First-principles data

PET-OMat-S (machine-learned potential) predicts that Co4Mn3Fe intermetallic in Im-3m, #229 has a unit cell volume (Z = 2) of 186.3 Å³.